hexagonal BaIr2In9 in P6/mmm / PBEsol + spin-orbit coupling / (1/ρ)(dρ/dT) at 300 K: 0.34 % per K / resistivity ρ at T = 77 K: 9.1 μΩ cm / lowest 8 nm nanowire resistivity among the three axes at 300 K: 66 μΩ cm / current-weighted average electron MFP ⟨ℓ⟩ at 300 K: 12 nm / Drude scattering time τ at 300 K: 19 fs / carrier thermal conductivity at 300 K according to the Wiedemann–Franz law: 18 W m-1 K-1
CsCl-type NiGa / r²SCAN / (1/ρ)(dρ/dT) at 300 K: 0.35 % per K / resistivity ρ at T = 77 K: 1.9 μΩ cm / lowest 8 nm nanowire resistivity among the three axes at 300 K: 22 μΩ cm / current-weighted average electron MFP ⟨ℓ⟩ at 300 K: 9.5 nm / Drude scattering time τ at 300 K: 8.8 fs / carrier thermal conductivity at 300 K according to the Wiedemann–Franz law: 72 W m-1 K-1
ZrGeSb in P4/nmm / r²SCAN / (1/ρ)(dρ/dT) at 300 K: 0.36 % per K / resistivity ρ at T = 77 K: 3.4 μΩ cm / lowest 8 nm nanowire resistivity among the three axes at 300 K: 37 μΩ cm / current-weighted average electron MFP ⟨ℓ⟩ at 300 K: 8.9 nm / Drude scattering time τ at 300 K: 11 fs / carrier thermal conductivity at 300 K according to the Wiedemann–Franz law: 32 W m-1 K-1
rhombohedral Ti2Ir3In2 in R-3m / r²SCAN / (1/ρ)(dρ/dT) at 300 K: 0.36 % per K / resistivity ρ at T = 77 K: 3.1 μΩ cm / lowest 8 nm nanowire resistivity among the three axes at 300 K: 36 μΩ cm / current-weighted average electron MFP ⟨ℓ⟩ at 300 K: 12 nm / Drude scattering time τ at 300 K: 19 fs / carrier thermal conductivity at 300 K according to the Wiedemann–Franz law: 38 W m-1 K-1
Nb2C in P-3m1 / r²SCAN / (1/ρ)(dρ/dT) at 300 K: 0.41 % per K / resistivity ρ at T = 77 K: 2.5 μΩ cm / lowest 8 nm nanowire resistivity among the three axes at 300 K: 52 μΩ cm / current-weighted average electron MFP ⟨ℓ⟩ at 300 K: 13 nm / Drude scattering time τ at 300 K: 22 fs / carrier thermal conductivity at 300 K according to the Wiedemann–Franz law: 32 W m-1 K-1
tetragonal HfCo2Si2 in I4/mmm / PBEsol + spin-orbit coupling / (1/ρ)(dρ/dT) at 300 K: 0.39 % per K / resistivity ρ at T = 77 K: 1.8 μΩ cm / lowest 8 nm nanowire resistivity among the three axes at 300 K: 16 μΩ cm / current-weighted average electron MFP ⟨ℓ⟩ at 300 K: 10 nm / Drude scattering time τ at 300 K: 19 fs / carrier thermal conductivity at 300 K according to the Wiedemann–Franz law: 56 W m-1 K-1
orthorhombic Ca2Pd2Ge in Fdd2 / r²SCAN / (1/ρ)(dρ/dT) at 300 K: 0.35 % per K / resistivity ρ at T = 77 K: 14 μΩ cm / lowest 8 nm nanowire resistivity among the three axes at 300 K: 84 μΩ cm / current-weighted average electron MFP ⟨ℓ⟩ at 300 K: 9.5 nm / Drude scattering time τ at 300 K: 20 fs / carrier thermal conductivity at 300 K according to the Wiedemann–Franz law: 9.9 W m-1 K-1
TiW3 in P4/mmm / PBEsol + spin-orbit coupling / (1/ρ)(dρ/dT) at 300 K: 0.38 % per K / resistivity ρ at T = 77 K: 1.2 μΩ cm / lowest 8 nm nanowire resistivity among the three axes at 300 K: 17 μΩ cm / current-weighted average electron MFP ⟨ℓ⟩ at 300 K: 8.1 nm / Drude scattering time τ at 300 K: 11 fs / carrier thermal conductivity at 300 K according to the Wiedemann–Franz law: 76 W m-1 K-1